{"formula": "ordered CsCl0.5I0.5(11-20)", "sg": "R-3m", "case": "10.0 Å thick film", "xc": "DFT (LDA)", "average nearest-neighbor distance [angstrom]": 3.376, "slab thickness d between the centres of the outermost atoms [angstrom]": 7.654, "smallest interatomic separation [angstrom]": 3.256}
{"formula": "rhombohedral aluminium fluoride", "case": "+3% biaxial strain parallel to (0001), zero out-of-plane strain", "xc": "DFT-PBEsol", "average nearest-neighbor distance [angstrom]": 1.812, "shortest Al–neighbor distance in the first coordination shell [angstrom]": 1.812, "maximum distance from Al to its first-shell neighbors [angstrom]": 1.812}
{"formula": "Pt2CoFeB4", "sg": "Pm", "case": "+1.6% biaxial strain parallel to (100), zero out-of-plane strain", "xc": "DFT (LDA)", "average nearest-neighbor distance [angstrom]": 1.957, "shortest B–neighbor distance in the first coordination shell [angstrom]": 1.820, "maximum distance from B to its first-shell neighbors [angstrom]": 2.260}
{"formula": "SnZnSe2", "sg": "R3m", "case": "sheet, 1 layer", "xc": "PBE+D3(BJ)", "average nearest-neighbor distance [angstrom]": 2.564, "z_max − z_min of the atomic positions [angstrom]": 4.907, "lattice parameter along the a axis [angstrom]": 3.993}
{"formula": "Hf2ZrC3", "sg": "P-3m1", "case": "on the lattice of Hf2TiC3", "xc": "DFT-PBEsol", "average nearest-neighbor distance [angstrom]": 2.251, "average distance from the Zr site to its 6 nearest neighbors [angstrom]": 2.269}
{"formula": "L12 Co3Ta", "sg": "Pm-3m", "case": "+2% [001] uniaxial strain, lateral dimensions fixed", "xc": "DFT-PBEsol", "average nearest-neighbor distance [angstrom]": 2.538, "shortest Ta–neighbor distance in the first coordination shell [angstrom]": 2.538, "maximum distance from Ta to its first-shell neighbors [angstrom]": 2.564}
{"formula": "TaNb3As2P2", "sg": "Pmm2", "case": "-3.6% biaxial strain in the (001) plane, other dimensions held", "xc": "DFT-r2SCAN", "average nearest-neighbor distance [angstrom]": 2.505, "shortest P–neighbor distance in the first coordination shell [angstrom]": 2.481, "maximum distance from P to its first-shell neighbors [angstrom]": 2.494}
{"formula": "MoHfAs2(010)", "sg": "Imm2", "case": "3.5 Å thick film", "xc": "DFT-PBEsol", "average nearest-neighbor distance [angstrom]": 2.539, "slab thickness d between the centres of the outermost atoms [angstrom]": 5.212, "smallest interatomic separation [angstrom]": 2.495}